Calculated properties

Formula; Space group; Case; Functional; Result
CsVS2; C2/c; at T = 600 K; r2SCAN+rVV10; "wavenumber below which vibrational modes carry 50% of the heat current 87 cm-1; wavenumber below which vibrational modes carry 90% of the heat current 320 cm-1"
titanium nitride (100)/Ca3SnO(100) interface; -; -; r2SCAN+rVV10; "closest atomic contact across the interface 1.99 angstrom; dipole-induced potential shift at the interface 0.94 eV"
GaAlPSb; P3m1; -; PET-MAD-S 1.6 (machine-learned potential); V/N 24.8 Å³/atom
Ca2Rh; C2/m; -; r2SCAN; "interband ε2 at 3 eV 9.2; interband ε2 at 5 eV 3.2"